Simulation summary

- In6PAs2Sb3 in P3m1: PET-MAD-S 1.6 (machine-learned potential) elastic modulus C44 20.21 GPa, ν (Hill average) 0.302, Vickers hardness HV from an empirical formula 3.396 GPa, polycrystalline longitudinal elastic wave velocity vl 3.798 km/s, polycrystalline transverse sound velocity 2.023 km/s, Debye temperature from elastic wave velocities 214.0 K